## Cs(O₂)₄ (C2/m)
DFT (r2SCAN) results
energy of formation: -0.4 eV per atom

## Rb4I3Br (Cmmm)
r2SCAN+rVV10 results
computed least direct gap: 4.35 eV
computed band gap with spin-orbit coupling: 4.07 eV

## Hf₃TiC₄ (Pm3̄m), (100) surface, slab: large
DFT (r2SCAN) results
adsorption energy of CO by r2SCAN: -1.57 eV

## Ti₂TaN₃ (P6₃/mmc)
DFT (r2SCAN) results
mean ε2 of the transitions between bands from 800 to 2500 nm: 53.0
mean absorption of a small sphere in water from 700 to 1350 nm: 4.1 μm² per μm³
mean absorption of a small sphere in water from 400 to 700 nm: 30.7 μm² per μm³